Calculated properties

We ran DFT-LDA on Mo3Zn (Pm-3n) and found that its volume is 14.3 Å³/atom.